K2NbSi6O15 [P-1] by r2SCAN meta-GGA => Curie-Weiss temperature θCW -0.62 K